Mn4AlBi4 (I4/m) was studied in r2SCAN, with faces that a learned potential relaxed and DFT didn't, where its E_form of a 5 nm particle from MLFF-relaxed slabs not re-relaxed in DFT equals 0.097 eV per atom.

Na2SrC3 (I4/mmm) (face: (0 0 1)) was studied in r2SCAN, with faces that a learned potential relaxed and DFT didn't, where its E_form of a 5 nm particle from MLFF-relaxed slabs not re-relaxed in DFT equals 0.175 eV per atom.